Task: estimate the r2SCAN+rVV10 result for SrCr2C2 [I4/mmm].
Answer: volume of the unit cell 143.0 Å³ and number of atoms in the cell 10

Task: estimate the DFT (r2SCAN) result for Mg8Au2In [C2/m].
Answer: conventional cell volume 481.4 Å³ and number of atoms in the cell 22

Q: What does DFT-PBEsol give for Al3As2Sb [Cmc21]?
A: The unit cell volume (Z = 4) is 595.5 Å³.

Q: What does DFT (r2SCAN) give for DyInPb2 [P4/mmm]?
A: The volume of the unit cell (4 atoms) is 108.5 Å³ and the volume per atom is 27.12 Å³.

Task: estimate the DFT-PBEsol result for Zr5Ge3 [P63/mcm].
Answer: cell volume 309.0 Å³ and number of atoms in the cell 16

Q: What does MACE-MPA-0 (machine-learned potential) give for La2CoSn [Pnma]?
A: The unit-cell volume (16 atoms) is 447.3 Å³.

Task: estimate the DFT-PBEsol result for Sc2InGaN4 [R-3m].
Answer: unit cell volume (hexagonal axes) 265.4 Å³, number of formula units Z 3 and volume per atom 11.06 Å³

Task: estimate the PET-MAD-S 1.6 (machine-learned potential) result for HfScNbB6 [P-6m2].
Answer: conventional cell volume (Z = 1) 86.87 Å³